1. tetragonal FeCsOSe in P4₁: r2SCAN unit cell volume 417.8 Å³, number of formula units Z 4
2. cubic LiRb₂PF₆ in Fm3̄m: rVV10 unit-cell volume (40 atoms) 571.3 Å³
3. trigonal Ga₃As₂Sb in P31m: PBEsol unit-cell volume 294.6 Å³, number of formula units Z 2
4. orthorhombic Ni₂CoB₃ in Cmcm: r2SCAN volume of the conventional unit cell 187.4 Å³, number of atoms in the cell 24
5. hexagonal cobalt monogermanide in P6/mmm: HSE06 unit-cell volume (6 atoms) 79.65 Å³, volume per atom 13.27 Å³
6. orthorhombic AuNi₂Fe in Cmcm: r2SCAN cell volume V 2037 Å³, number of atoms in the cell 160, volume per atom 12.73 Å³
7. Fr3ScF6 in I4/m: r2SCAN+SOC cell volume (Z = 2) 461.5 Å³
8. SiGe2P4 in P21/m: LDA volume of the conventional unit cell 313.2 Å³, number of atoms in the cell 14, volume per atom 22.37 Å³
9. monoclinic Ga₃AlSbAs₃ in Pm: PET-OMat-S (machine-learned potential) cell volume V 201.7 Å³, number of formula units Z 1
10. TiMo11 in Cmmm: r2SCAN unit cell volume 374.9 Å³, number of atoms in the cell 24
11. tetragonal H₄P₄O₁₂ in I4̄: r2SCAN unit-cell volume (40 atoms) 636.0 Å³
12. cubic Ga₁₂RhHo₄ in Im3̄m: r2SCAN cell volume V (Z = 2) 617.1 Å³, volume per atom 18.15 Å³